With BLYP, we obtain for alpha-KHF2 (space group I4/mcm) a conventional cell volume (16 atoms) of 234.2 Å³ and a volume per atom of 14.64 Å³.

Calculations on Ag<sub>6</sub>SiMoO<sub>8</sub> (space group R3) with GGA-PBE yield a volume of the unit cell (hexagonal axes, 48 atoms) of 759.0 Å³.

Calculations on CsLiCd<sub>3</sub>Te<sub>4</sub> (space group C222) with r²SCAN+rVV10 yield a conventional cell volume of 1228 Å³ and a number of formula units Z of 4.

Calculations on Ti<sub>2</sub>NbMoN<sub>2</sub> (space group P4mm) with HSEsol yield a unit cell volume (6 atoms) of 71.55 Å³.

With GGA-PBEsol, we obtain for Cu4Hg2Si2Te5S3 (space group P1) a cell volume (16 atoms) of 385.7 Å³.

With rVV10, we obtain for Ru<sub>2</sub>HfGe<sub>2</sub> (space group I4/mmm) a unit-cell volume (10 atoms) of 173.0 Å³.

Calculations on Mn<sub>3</sub>Co (space group P6<sub>3</sub>/mmc) with r²SCAN (remark: doubtful: a missing or small moment may come from starting with too little spin, or none) yield a cell volume V (8 atoms) of 81.84 Å³.

Calculations on LiF (space group P6<sub>3</sub>/mmc) with r²SCAN yield a conventional cell volume of 37.28 Å³, a number of atoms in the cell of 4 and a volume per atom of 9.320 Å³.

With rev-vdW-DF2, we obtain for Y<sub>6</sub>C<sub>3</sub>Te<sub>2</sub> (space group C2/m) a volume of the unit cell (Z = 2) of 509.1 Å³ and a volume per atom of 23.14 Å³.

Calculations on MgGaAl (space group Imma) with PET-OMAD-S (machine-learned potential) yield a cell volume (12 atoms) of 220.7 Å³ and a volume per atom of 18.39 Å³.

Calculations on InAl3O6 (space group R3) with r²SCAN yield a volume of the conventional unit cell (hexagonal axes) of 282.6 Å³ and a number of atoms in the cell of 30.

With GGA-PBEsol, we obtain for Hf<sub>4</sub>CoGa (space group P4/mcc) a unit-cell volume of 219.7 Å³ and a number of formula units Z of 2.

Calculations on La<sub>5</sub>Zn<sub>3</sub> (space group P4/mmm) with r²SCAN yield a unit cell volume (8 atoms) of 234.6 Å³.

With HSE06, we obtain for Ti<sub>2</sub>AuZn (space group I4/mmm) a cell volume (8 atoms) of 128.3 Å³ and a volume per atom of 16.03 Å³.

Calculations on PdPtNi<sub>2</sub> (space group P2/m) with SevenNet-0 (machine-learned potential) yield a conventional cell volume of 53.98 Å³ and a number of atoms in the cell of 4.

With r²SCAN, we obtain for SrB<sub>6</sub> (space group Pm-3m) a unit cell volume (7 atoms) of 73.43 Å³.

With r²SCAN0, we obtain for Ga<sub>5</sub>As<sub>4</sub>Sb (space group I-4m2) a conventional cell volume of 470.6 Å³ and a number of formula units Z of 2.

With r²SCAN+rVV10, we obtain for InTaF8 (space group P21/c) a cell volume (40 atoms) of 562.8 Å³.

Calculations on SnCd<sub>3</sub>SeTe<sub>3</sub> (space group Amm2) with PET-MAD-S 1.6 (machine-learned potential) yield a unit-cell volume (16 atoms) of 526.8 Å³.

With r²SCAN, we obtain for SrRu<sub>2</sub>Te<sub>5</sub> (space group P2<sub>1</sub>/c) a unit cell volume of 878.4 Å³ and a number of formula units Z of 4.

Calculations on Ge<sub>2</sub>Te<sub>3</sub> (space group Cc) with r²SCAN+rVV10 yield a unit cell volume (20 atoms) of 647.0 Å³.

With r²SCAN, we obtain for SnNb<sub>16</sub>V<sub>15</sub>O<sub>80</sub> (space group Cm) a unit cell volume (Z = 2) of 3714 Å³.

With SevenNet-0+D3(BJ) (machine-learned potential), we obtain for LiAlSn<sub>2</sub>O<sub>6</sub> (space group R3) a volume of the conventional unit cell (hexagonal axes) of 321.6 Å³, a number of atoms in the cell of 30 and a volume per atom of 10.72 Å³.

With RPBE, we obtain for MnNb2O6 (space group Pbcn) a unit cell volume of 444.6 Å³, a number of atoms in the cell of 36 and a volume per atom of 12.35 Å³.

Calculations on Rb<sub>2</sub>CuTaSe<sub>4</sub> (space group Fddd) with HSE06 yield a cell volume (64 atoms) of 2074 Å³.

Calculations on SrTi<sub>2</sub>N<sub>3</sub> (space group Immm) with HSE06 yield a volume of the conventional unit cell of 148.2 Å³ and a number of atoms in the cell of 12.

Calculations on Fe<sub>3</sub>CrO<sub>6</sub> (space group Cm) with HSE06 yield a unit cell volume of 218.2 Å³ and a number of atoms in the cell of 20.

Calculations on Nb<sub>2</sub>VSe<sub>9</sub> (space group P-1) with r²SCAN+rVV10 yield a unit cell volume (Z = 4) of 1018 Å³ and a volume per atom of 21.21 Å³.

Calculations on C15 YAl<sub>2</sub> with GGA-PBEsol yield a volume of the conventional unit cell (Z = 8) of 476.0 Å³.

Calculations on Ag<sub>2</sub>Cd<sub>2</sub>Ga<sub>2</sub>TeSe<sub>5</sub> (space group P1) with r²SCAN yield a volume of the unit cell of 326.6 Å³ and a number of formula units Z of 1.

With PET-OMat-S+D3(BJ) (machine-learned potential), we obtain for Al<sub>2</sub>AsSb (space group P3m1) a unit cell volume of 103.5 Å³ and a number of formula units Z of 1.

With EAM (force field), we obtain for ZrTiTa<sub>2</sub>Mo<sub>6</sub> (space group Amm2) a unit cell volume of 333.7 Å³ and a number of atoms in the cell of 20.